{"compound": "Cu2 Ni1 Zn1", "space_group": "P4/mmm, #123", "system": "pair: Cu Ni", "method": "a learned potential, in random cells that it relaxed and DFT didn't", "ordering energy from a machine-learned potential [meV/atom]": 14}